Simulation summary

1. orthorhombic CsErZnSe3 in Cmcm, missing Se atom (v_Se), Wyckoff site 8f, x = 0, y = 0.38, z = 0.56: hybrid DFT (HSE06) (remark: further charges may be stable; 4f levels left out) double donor level (2+/+) above E_v 1.25 eV, double donor level (2+/+) below E_c 1.79 eV, donor level (+/0) above E_v 1.30 eV, donor level (+/0) below E_c 1.74 eV
2. MnSe2O5 in C2/c: r2SCAN+U formation energy relative to the convex hull 0.0 meV/atom, volumetric mass density 4.27 g/cc [lab value: MnSe2O5 (ZnSe2O5 type, Pbcn): density 4.2 g/cm³ (single crystal)]
3. cubic Ga8As7N(1 1 1) surface in F-43m, top layer 3 Ga, then 4 As: DFT (r2SCAN) E_vac − E_F 4.34 eV
4. monoclinic Nb2Sn3S7Se3 in Cm, isolated sheet, number of layers: 1: DFT (r2SCAN) conduction band minimum below the vacuum level 5.55 eV
5. Sr2Cu3Ga5 in P-4m2: DFT (r2SCAN) minimum Cu–Cu interatomic distance 2.45 angstrom, closest Cu–Ga contact distance 2.45 angstrom, minimum Ga–Ga interatomic distance 2.66 angstrom, closest Sr–Ga contact distance 3.28 angstrom
6. BaSr2Ca10 in Fmmm: DFT (r2SCAN) Sr quadrupolar coupling magnitude 20.3 MHz, highest Sr NQR frequency 3.27 MHz
7. rhombohedral ordered In0.5Al0.5CrO3 in R3: r2SCAN+U basal-plane hole effective mass 11 m0, hole effective mass along the c axis 6.0 m0
8. BaCu2(PO4)2 in P-1: DFT (r2SCAN) G 29.7 GPa, Young's modulus (Y) 76.1 GPa, Poisson's ratio σ 0.28, volumetric mass density 4.16 g/cc, bulk modulus −V(∂P/∂V) 55.7 GPa, universal anisotropy factor A_U 0.83